Simulation summary

Compound, Space group, Theory, Sizes of the largest moments within atomic spheres (Ni) [μB]
FrNiNbO2F4, C2, HSE06, 1.75